amorphous Ge–Si–Te–Se (42 at.% Ge, 14 at.% Si, 27 at.% Te and 17 at.% Se) by r²SCAN+rVV10 (remark: a learned potential made the glass) -> density 4.75 g/cm³
Ir₂Mg₂Si (P4/mbm, No. 127) by r²SCAN -> field gradient Vzz (Mg) 2.17 ×10²¹ V/m², field gradient's asymmetry (Mg) 0.39, quadrupole coupling size (Mg) 10.4 MHz, highest NQR line (Mg) 3.04 MHz, field gradient Vzz (Si) 7.80 ×10²¹ V/m², field gradient's asymmetry (Si) 0.00